## orthorhombic La4HF3Cl8 (Imm2)
rVV10 results
cell volume V (32 atoms): 759.6 Å³

## Li2O (Fm-3m)
DFT-PBEsol results
conventional cell volume: 96.42 Å³
number of formula units Z: 4